Calculated properties

cubic Sr7PbO8 (Fm-3m) | DFT (r2SCAN) | unit cell volume (64 atoms): 1103 Å³ | volume per atom: 17.23 Å³